DFT results

| Compound | Symmetry | Functional | Wavelength of the reflectance dip [nm] | Reflectivity at the dip [%] |
|---|---|---|---|---|
| ZrCu4Ag | F-43m, cubic | DFT (r2SCAN) | 510 | 48 |